| Crystal | Symmetry | Case | Functional | Remark | Result | experiment |
|---|---|---|---|---|---|---|
| LaPt5Sn2 | Immm | - | r²SCAN | - | states at Fermi level with spin-orbit coupling 0.59 per eV per atom | - |
| CaMnCoP2 | I-4m2 | - | r²SCAN | - | magnetisation 0.27 T; spin polarisation at Fermi level 26 % | - |
| BeZn3S2Se2 | Cmm2 | - | GLLB-SC | - | hole mass (harmonic mean over directions) 0.451 m_e | - |
| film of P2/c InNbO4 (110) on I-42d CuGaS2 (110) | - | - | r2SCAN+rVV10 | - | work of separation 1.10 J/m²; shortest distance across 1.89 Å; interface dipole -0.536 eV | - |
| MnNi12Cu3 | P4/mmm | - | r2SCAN+SOC | - | spin magnetisation 0.73 T | - |
| Ba3BiO | Pm-3m | - | r²SCAN | - | resistivity at 300 K 42.0 μΩ cm | - |
| CsHo2Ag3Te5 | Cmcm | - | HSE | 4f levels left out | calculated band gap 1.65 eV | - |
| inverse Heusler Fe2NiGa | - | - | r2SCAN-L | - | density of states within about 0.2 eV of the Fermi level 0.463 states/eV per atom; mean Fermi velocity 4.316 10⁵ m/s; spin polarisation near the Fermi level -7.55 %; largest spin moment on one atom 2.678 μB | - |
| BaVO2 | R-3m | - | LDA | not the ground state | magnetic moment 0.50 μB/atom | - |
| Ag8SF6 | R-3 | - | HSE | - | calculated least direct gap 1.28 eV; calculated band gap with spin-orbit coupling 1.08 eV | - |
| Ag2SiTe3 | P21/c | - | r2SCAN+rVV10 | - | energy above hull 15 meV/atom; cohesive energy 3.18 eV/atom; density 6.05 g/cm³; formation energy with spin-orbit coupling -0.062 eV/atom | - |
| Ca2Cu3SbO6 | R-3c | - | HSE | - | calculated band gap 2.79 eV | - |
| YSc4Cu5 | P4/mmm | - | r²SCAN | - | states at the Fermi level 0.58 per eV per atom | - |
| Sr3CaRhO6 | R-3c | - | PBEsol+U | - | electronic permittivity 6.21; ionic permittivity 9.42; refractive index 2.49; birefringence 0.060; reflectance below the gap 0.182; electronic polarisability 23.1 Å³ per formula unit | - |
| Rb2K2SI2 | I4/mmm | - | HSE | - | calculated band gap 2.40 eV | - |
| Mg3HgSe4 | P-43m | interstitial Mg, in the growth that favours it most | r2SCAN+rVV10 with HSE06 band edges | further charges may be stable | formation energy with Fermi level at valence band top (charge +2) -1.12 eV; formation energy with Fermi level at valence band top (charge 0) 3.17 eV | - |
| W0.85Zr0.15S2 | R3m | randomly mixed alloy | r2SCAN+rVV10 | - | volume 18.6 Å³/atom | - |
| Rb2Pu2O5 | P4/mmm | - | r2SCAN+U | - | volume 18.9 Å³/atom | - |
| Y2BiTeO8 | Cmmm | - | r²SCAN | - | mean Bader charge (Y) 2.28 e; mean Bader charge (Bi) 2.21 e; mean Bader charge (Te) 3.43 e; mean Bader charge (O) -1.28 e | - |
| MnGa2Se4 (manganese selenogallate) | I-4 | parallel spin alignment | PBEsol+U | - | magnetic moment 0.71 μB/atom | - |
| TlZnI3 | P1 | - | r2SCAN+rVV10 | - | nearest neighbours (Zn–I) 2.55 Å; nearest neighbours (Tl–I) 3.47 Å | - |
| CrF6 (chromium(VI) fluoride) | R-3 | P = 1 GPa | r2SCAN+rVV10 | doubtful | calculated band gap 2.08 eV | - |
| Na2LiGdI6 | C2 | - | HSE | - | calculated least direct gap 4.04 eV; calculated band gap with spin-orbit coupling 3.46 eV | - |
| Li4OBr2 | I4/mmm | - | r²SCAN | without LO-TO splitting | highest zone-center phonon 524 cm-1 | - |
| La2Ni4AlSn3 | P-4m2 | - | r²SCAN | - | resistivity times mean free path along worst axis 27.0 ×10⁻¹⁶ Ω m² | - |
| Sc2CoZn | P4/mmm | - | r²SCAN | - | absorption of a small sphere in water (400 to 700 nm) 16 μm²/μm³; absorption of a small sphere in water (700 to 1350 nm) 9.3 μm²/μm³ | - |
| YZr2N3 | P-3m1 | - | r²SCAN | - | density 6.80 g/cm³; energy above competing phases 9 meV/atom; states at Fermi level 0.26 per eV per atom | - |
| delafossite copper(I) ferrite | R-3m | - | r2SCAN+U+rVV10 | - | formation energy -1.27 eV/atom | formation enthalpy = -512.9 kJ/mol, or -1.329 eV/atom (298 K) |
| Ba5Bi2OTe | P4/mmm | - | r2SCAN+SOC | The undoped crystal's own electrons and holes change the coefficient by 10 μV/K or more up to 10¹⁸ per cm³ at 600 K and up to 10¹⁹ at 900 K, and the second set's often at heavier doping and lower temperature too. Those values hang on the gap, and on giving electrons and holes the same relaxation time. r2SCAN usually makes a gap too narrow | undoped Seebeck coefficient with scattering by density of states (300 K) 98 μV/K; undoped Seebeck coefficient with scattering by density of states (600 K) 90 μV/K; undoped Seebeck coefficient with scattering by density of states (900 K) 94 μV/K | - |
| La2Co2Ge2N | C2/m | - | r²SCAN | - | quadrupole coupling size (Co) 31.7 MHz; highest NQR line (Co) 6.79 MHz; field gradient Vzz (Ge) 8.62 ×10²¹ V/m²; field gradient's asymmetry (Ge) 0.26; quadrupole coupling size (Ge) 40.9 MHz; highest NQR line (Ge) 6.77 MHz | - |
| Ag(C6H6N4)(PF6) | P-1 | - | r2SCAN+rVV10 | - | elastic constant (C44) 10.6 GPa; elastic constant (C55) 8.4 GPa; elastic constant (C66) 35.3 GPa; elastic constant (C14) 5.3 GPa; elastic constant (C15) 0.1 GPa; elastic constant (C16) -36.4 GPa | - |
| SrRhSi6 | P4/mmm | - | r²SCAN | - | formation energy -0.28 eV/atom | - |